Within r2SCAN meta-GGA, Sr5Au2O8 (I4/mmm) (at 600 kelvin) is found to have a phonon frequency below which 50% of the heat is carried for a grain size of 100 nm of 66 cm-1 and a phonon frequency below which 90% of the heat is carried for a grain size of 100 nm of 314 cm-1.
Within r2SCAN meta-GGA, xenotime-type ScAsO4 (at 600 kelvin) is found to have a phonon frequency below which 50% of the heat is carried for a grain size of 100 nm of 117 cm-1 and a phonon frequency below which 90% of the heat is carried for a grain size of 100 nm of 308 cm-1.
Within r2SCAN meta-GGA, MgPdTeO6 (P-31c) (at 600 kelvin) is found to have a phonon frequency below which 50% of the heat is carried for a grain size of 100 nm of 114 cm-1 and a phonon frequency below which 90% of the heat is carried for a grain size of 100 nm of 198 cm-1.
Within r2SCAN meta-GGA, Mg2Ta2O7 (P-1) (at 600 kelvin) is found to have a phonon frequency below which 50% of the heat is carried for a grain size of 100 nm of 76 cm-1 and a phonon frequency below which 90% of the heat is carried for a grain size of 100 nm of 434 cm-1.
RbLiO (Pnma) (at 300 kelvin) was studied in r2SCAN meta-GGA, where its phonon frequency below which 50% of the heat is carried for a grain size of 100 nm equals 108 cm-1 and its phonon frequency below which 90% of the heat is carried for a grain size of 100 nm equals 411 cm-1.
DyCrTeO6 (P-31c) (at 600 K) was studied in r2SCAN+U, where its phonon frequency below which 50% of the heat is carried for a grain size of 100 nm equals 85 cm-1 and its phonon frequency below which 90% of the heat is carried for a grain size of 100 nm equals 327 cm-1.
InSbSe (Cm) (at 600 kelvin) was studied in r2SCAN+rVV10, where its phonon frequency below which 50% of the heat is carried for a grain size of 100 nm equals 37 cm-1 and its phonon frequency below which 90% of the heat is carried for a grain size of 100 nm equals 73 cm-1.
NaNbS6 (Cc) (at 300 kelvin) was studied in r2SCAN meta-GGA, where its phonon frequency below which 50% of the heat is carried for a grain size of 100 nm equals 41 cm-1 and its phonon frequency below which 90% of the heat is carried for a grain size of 100 nm equals 115 cm-1.
CuAu2PS4 (P1) (at 300 kelvin) was studied in r2SCAN meta-GGA, where its phonon frequency below which 50% of the heat is carried for a grain size of 100 nm equals 25 cm-1 and its phonon frequency below which 90% of the heat is carried for a grain size of 100 nm equals 71 cm-1.
rock-salt NaBr (at 300 kelvin) was studied in r2SCAN+rVV10, where its phonon frequency below which 50% of the heat is carried for a grain size of 100 nm equals 61 cm-1 and its phonon frequency below which 90% of the heat is carried for a grain size of 100 nm equals 94 cm-1.
SnP2N4 (Cmm2) (at 300 kelvin) was studied in r2SCAN meta-GGA, where its phonon frequency below which 50% of the heat is carried for a grain size of 100 nm equals 70 cm-1 and its phonon frequency below which 90% of the heat is carried for a grain size of 100 nm equals 367 cm-1.
TlRe3Se4Cl2 (P-1) (at 300 kelvin) was studied in r2SCAN+rVV10, where its phonon frequency below which 50% of the heat is carried for a grain size of 100 nm equals 26 cm-1 and its phonon frequency below which 90% of the heat is carried for a grain size of 100 nm equals 165 cm-1.
Within r2SCAN+rVV10, Ag2Al2Te3S (C2) (at 300 kelvin) is found to have a phonon frequency below which 50% of the heat is carried for a grain size of 100 nm of 33 cm-1 and a phonon frequency below which 90% of the heat is carried for a grain size of 100 nm of 139 cm-1.
Within r2SCAN meta-GGA, CaSnRuO6 (P-31c) (at 300 K) is found to have a phonon frequency below which 50% of the heat is carried for a grain size of 100 nm of 65 cm-1 and a phonon frequency below which 90% of the heat is carried for a grain size of 100 nm of 178 cm-1.
Within r2SCAN meta-GGA, SrMg2(AsO4)2 (P-1) (at 600 kelvin) is found to have a phonon frequency below which 50% of the heat is carried for a grain size of 100 nm of 60 cm-1 and a phonon frequency below which 90% of the heat is carried for a grain size of 100 nm of 228 cm-1.
Within r2SCAN+rVV10, CrZr3S8 (R-3m) (at 300 kelvin) is found to have a phonon frequency below which 50% of the heat is carried for a grain size of 100 nm of 47 cm-1 and a phonon frequency below which 90% of the heat is carried for a grain size of 100 nm of 114 cm-1.
Within r2SCAN meta-GGA, Cd2Si2AsP3 (C2) (at 300 kelvin) is found to have a phonon frequency below which 50% of the heat is carried for a grain size of 100 nm of 54 cm-1 and a phonon frequency below which 90% of the heat is carried for a grain size of 100 nm of 176 cm-1.
Within r2SCAN+U, Ni2InSbO6 (R3) (at 600 kelvin) is found to have a phonon frequency below which 50% of the heat is carried for a grain size of 100 nm of 85 cm-1 and a phonon frequency below which 90% of the heat is carried for a grain size of 100 nm of 180 cm-1.
Within r2SCAN meta-GGA, CeHf7O16 (P-1) (at 600 kelvin) is found to have a phonon frequency below which 50% of the heat is carried for a grain size of 100 nm of 69 cm-1 and a phonon frequency below which 90% of the heat is carried for a grain size of 100 nm of 293 cm-1.
Within r2SCAN meta-GGA, Na5Co2S4Br (I4mm) (at 300 kelvin) is found to have a phonon frequency below which 50% of the heat is carried for a grain size of 100 nm of 55 cm-1 and a phonon frequency below which 90% of the heat is carried for a grain size of 100 nm of 154 cm-1.
Hg2SnSiP4 (I-4) (at 300 kelvin) was studied in r2SCAN meta-GGA, where its phonon frequency below which 50% of the heat is carried for a grain size of 100 nm equals 42 cm-1 and its phonon frequency below which 90% of the heat is carried for a grain size of 100 nm equals 184 cm-1.
CsMn(CN)3 (Fm-3m) (at 300 kelvin) was studied in r2SCAN meta-GGA, where its phonon frequency below which 50% of the heat is carried for a grain size of 100 nm equals 120 cm-1.
Ca3NiTiO6 (R-3c) (at 300 kelvin) was studied in r2SCAN+U, where its phonon frequency below which 50% of the heat is carried for a grain size of 100 nm equals 75 cm-1 and its phonon frequency below which 90% of the heat is carried for a grain size of 100 nm equals 255 cm-1.
HgCd4S5 (R3m) (at 300 kelvin) was studied in r2SCAN+rVV10, where its phonon frequency below which 50% of the heat is carried for a grain size of 100 nm equals 55 cm-1 and its phonon frequency below which 90% of the heat is carried for a grain size of 100 nm equals 121 cm-1.